LaCuGa (P-6m2, No. 187)
functional: r2SCAN
E_hull: 20 meV/atom
energy of cohesion: 4.04 eV/atom
density of states at the Fermi level: 0.52 per eV per atom
band value of the electronic specific heat coefficient: 3.66 mJ/(mol K²)
theoretical density: 6.82 g/cm^3

Rh5PdZn6 (Cmmm, No. 65)
functional: r2SCAN
E_hull: 2 meV/atom
energy of cohesion: 3.82 eV/atom
density of states at the Fermi level: 0.43 per eV per atom
band value of the electronic specific heat coefficient: 12.1 mJ/(mol K²)
theoretical density: 10.48 g/cm^3

TaRh2Cu (Fm-3m)
functional: r2SCAN
E_hull: 0.0 meV/atom
energy of cohesion: 6.18 eV/atom
density of states at the Fermi level: 0.23 per eV per atom
band value of the electronic specific heat coefficient: 2.20 mJ/(mol K²)
theoretical density: 13.21 g/cm^3
formation enthalpy with spin-orbit coupling: -0.498 eV/atom

CsEu2F8 (Cmmm, No. 65)
functional: r2SCAN
E_hull: 7 meV/atom
energy of cohesion: 4.57 eV/atom
density of states at the Fermi level: 0.54 per eV per atom
band value of the electronic specific heat coefficient: 14.1 mJ/(mol K²)
theoretical density: 5.46 g/cm^3